MoBe₃₅O₃₆ (No. 156) / r2SCAN meta-GGA / E_f -2.84 eV/atom